Q: What does r2SCAN with HSE06 band edges give for a substitutional Ta dopant in diamond-cubic Ge (Δμ at the growth limit of lowest defect ΔH_f) (remark: further charges may be stable)?
A: The defect formation energy at the valence band maximum (q = +1) is 4.05 eV and the defect formation energy at the valence band maximum (q = -2) is 5.65 eV.

Task: estimate the r2SCAN+rVV10 with HSE06 band edges result for As on the Al site in chalcopyrite AlInAs2 (Δμ at the growth limit of lowest defect ΔH_f).
Answer: defect formation energy at the valence band maximum (q = +2) 0.06 eV, defect formation energy at the valence band maximum (q = +1) 0.59 eV, defect formation energy at the valence band maximum (q = 0) 1.55 eV, defect formation energy at the valence band maximum (q = -1) 3.41 eV and defect formation energy at the valence band maximum (q = -2) 5.51 eV

Task: estimate the r2SCAN with HSE06 band edges result for a F atom occupying an O lattice site in silver scandium indium oxide (Ag2ScInO4) (space group P-3m1, #164) (2d position (1/3, 2/3, 0.08), host decomposition products as chemical reservoirs).
Answer: defect formation energy at the valence band maximum (q = +1) -0.19 eV and defect formation energy at the valence band maximum (q = 0) 1.94 eV

Task: estimate the r2SCAN with HSE06 band edges result for Sn on the Zn site in pirquitasite (SnZnAg2S4) (space group I-4, #82) (Δμ at the growth limit of lowest defect ΔH_f) (remark: further charges may be stable).
Answer: defect formation energy at the valence band maximum (q = +2) -0.87 eV, defect formation energy at the valence band maximum (q = +1) 0.03 eV and defect formation energy at the valence band maximum (q = 0) 1.05 eV

Q: What does r2SCAN with HSE06 band edges give for a N atom occupying a Se lattice site in NaCl-type MgSe (Δμ at the growth limit of lowest defect ΔH_f) (remark: further charges may be stable)?
A: The defect formation energy at the valence band maximum (q = +1) is 2.48 eV, the defect formation energy at the valence band maximum (q = 0) is 2.38 eV and the defect formation energy at the valence band maximum (q = -1) is 2.89 eV.

Q: What does r2SCAN with HSE06 band edges give for a Ho atom occupying a Cu lattice site in potassium copper zirconium sulfide (KCuZrS3) (space group Cmcm, #63) (Δμ at the growth limit of lowest defect ΔH_f) (remark: further charges may be stable)?
A: The defect formation energy at the valence band maximum (q = +2) is 0.64 eV.

Task: estimate the r2SCAN with HSE06 band edges result for a F atom occupying an O lattice site in GaCdON (space group Pca2_1, #29) (in equilibrium with the competing phases the host would decompose into).
Answer: defect formation energy at the valence band maximum (q = +1) -1.27 eV and defect formation energy at the valence band maximum (q = 0) 0.36 eV

Q: What does r2SCAN with HSE06 band edges give for a Mg vacancy in magnesium tin sulfide (Mg2SnS4) (space group Pnma, #62) (4c site (0.23, 0.25, 0.5), most favorable growth conditions for this defect) (remark: further charges may be stable)?
A: The defect formation energy at the valence band maximum (q = +4) is 0.01 eV, the defect formation energy at the valence band maximum (q = +3) is 0.29 eV, the defect formation energy at the valence band maximum (q = +2) is 0.53 eV, the defect formation energy at the valence band maximum (q = 0) is 2.19 eV and the defect formation energy at the valence band maximum (q = -2) is 4.85 eV.

Q: What does r2SCAN with HSE06 band edges give for a Sr atom occupying a Cs lattice site in CsOH (space group Pnma, #62) (Δμ at the growth limit of lowest defect ΔH_f)?
A: The defect formation energy at the valence band maximum (q = +1) is -2.45 eV.

Q: What does r2SCAN with HSE06 band edges give for Pt on Si's site in beta-Si3N4 (space group P63/m) (in the growth that favours it most)?
A: The defect formation energy at the valence band maximum (q = -4) is 21.40 eV.

Q: What does r2SCAN with HSE06 band edges give for S on the Se site in CdCu2GeSe2S2 (space group Fmm2, #42) (Δμ at the growth limit of lowest defect ΔH_f)?
A: The defect formation energy at the valence band maximum (q = 0) is 0.01 eV.

Task: estimate the r2SCAN with HSE06 band edges result for a S atom occupying a F lattice site in NaYPO4F (space group C2/m, #12) (Δμ at the growth limit of lowest defect ΔH_f) (remark: further charges may be stable).
Answer: defect formation energy at the valence band maximum (q = +3) -2.67 eV, defect formation energy at the valence band maximum (q = +2) -1.29 eV, defect formation energy at the valence band maximum (q = 0) 3.03 eV and defect formation energy at the valence band maximum (q = -1) 6.34 eV